DFT results

Task: estimate the r²SCAN result for W5Mo6Al in Immm.
Answer: permittivity at 633 nm (ε1) 1.4 and permittivity at 633 nm (ε2) 29

Q: What does r²SCAN give for Ti4MoSe4 in I4/m?
A: The states at the Fermi level is 0.44 per eV per atom.

Task: estimate the r²SCAN result for cubic Fe6Al2B in Fm-3m, #225.
Answer: magnetic moment 1.60 μB/atom

Task: estimate the r2SCAN+rVV10 result for tetragonal VAu5BeSb3 in P4/mmm, #123.
Answer: volume 21.2 Å³/atom

Q: What does r2SCAN with HSE06 band edges give for Hf5Si3 in contact with Ge(111)?
A: The electron barrier is 0.45 eV and the hole barrier is 0.21 eV.

Q: What does r2SCAN+U give for triclinic BaSrYWO6 in P-1, #2?
A: The bulk over shear modulus is 2.22, the longitudinal sound speed is 5.84 km/s, the transverse sound speed is 3.10 km/s, the mean sound speed is 3.46 km/s, the Debye temperature is 423 K and the minimum lattice thermal conductivity is 1.1 W/(m K).

Task: estimate the r2SCAN+U result for Sr10Co2Fe3Mo5O30 in P-1.
Answer: magnetic moment 0.00 μB/atom

Task: estimate the r²SCAN result for RbEu(SeO4)2 in C2/m.
Answer: mean Bader basin volume (Rb) 27.9 Å³, mean Bader basin volume (Eu) 15.7 Å³, mean Bader basin volume (Se) 8.6 Å³ and mean Bader basin volume (O) 18.6 Å³

Q: What does r2SCAN+SOC give for triclinic C7H10I2N2OSe in P-1, #2?
A: The valence spin splitting is 0.00 meV, the valence spin splitting coefficient α is 0.00 eV Å, the conduction spin splitting is 0.00 meV and the conduction spin splitting coefficient α is 0.00 eV Å.

Q: What does r²SCAN give for As–Se glass (44 at.% As and 56 at.% Se) (remark: a learned potential made the glass)?
A: The static dielectric constant is 10.505.

Q: What does r²SCAN give for Zr2RuPtSb2 in I-42d?
A: The electron effective mass is 1.20 m_e.

Task: estimate the r2SCAN+SOC result for hole carriers in rhombohedral bismuth(III) telluride in R-3m, #166 (remark: The undoped crystal's own electrons and holes change the coefficient by 10 μV/K or more up to 10¹⁹ per cm³ at 300 K, up to 10²⁰ at 600 K and up to 10²⁰ at 900 K, and the second set's often at heavier doping and lower temperature too. Those values hang on the gap, and on giving electrons and holes the same relaxation time. r2SCAN usually makes a gap too narrow. HSE06 gives these bands a gap of 0.09 eV).
Answer: Seebeck coefficient at 900 K (doping 1e+19 per cm³) 30 μV/K, Seebeck coefficient at 900 K (doping 1e+20 per cm³) 147 μV/K and Seebeck coefficient at 900 K (doping 1e+21 per cm³) 129 μV/K

Q: What does r2SCAN and r2SCAN+rVV10 give for orthorhombic TlAgTeO3 in Iba2, #45 (remark: signs depend on the cell's orientation)?
A: The ions' part of the Pockels coefficient (r13) is -0.74 pm/V, the ions' part of the Pockels coefficient (r23) is -1.59 pm/V, the ions' part of the Pockels coefficient (r42) is -1.52 pm/V, the ions' part of the Pockels coefficient (r51) is -0.27 pm/V and the ions' part of the Pockels coefficient (r33) is 0.36 pm/V.

Task: estimate the HSE06 result for 6H-BaTcO3 in P63/mmc.
Answer: electronic permittivity 6.05, refractive index 2.46, birefringence 0.187, reflectance below the gap 0.178 and electronic polarisability 10.2 Å³ per formula unit

Task: estimate the HSE06 result for the (201) surface of SnI2 in C2/m (ending in I over I and Sn, from the bulk band edges).
Answer: surface electron affinity 3.78 eV

Q: What does r2SCAN+U give for rhombohedral La2MnSnO6 in R-3, #148?
A: The calculated band gap is 2.63 eV.